| Compound | Symmetry | System | Theory | Remark | Result |
|---|---|---|---|---|---|
| ScBaRbSi$_{3}$O$_{9}$ | P2$_{1}$/c, #14 | V$_\text{Rb}$ center | r2SCAN with HSE06 band edges | further charges may be stable | emission width at 300 K (electron capture at charge 0) 0.80 eV |
| Ti3P-type La3Ge | P42/n | - | DFT-r2SCAN | - | states at the Fermi level per eV per atom of its element (La 5d) 0.81; states at the Fermi level per eV per atom of its element (La 4f) 0.072; states at the Fermi level per eV per atom of its element (Ge 4s) 0.015; states at the Fermi level per eV per atom of its element (Ge 4p) 0.16 |